Computed values

TbPtSb (F$\bar{4}$3m, cubic); r2SCAN meta-GGA; Froehlich coupling parameter of the electron polaron 0.027; electron polaron stabilization energy 0.45 meV; e⁻ polaron eff. mass 0.053 mₑ; hole–LO-phonon Fröhlich coupling α$_h$ 0.057; E$_{bind}$ of the hole polaron 0.97 meV; m* (hole polaron) 0.25 mₑ
Ca$_2$CdZnSe$_4$ (Fmm2, orthorhombic); r2SCAN meta-GGA; threshold energy for strong absorption (10 per micrometer) 3.273 eV; spectral reflectance at 589 nm 18.79 %; refractive index at 589 nm 2.530; k at 589 nm 0.006; refractive index at 193 nm 1.779; k at 193 nm 1.368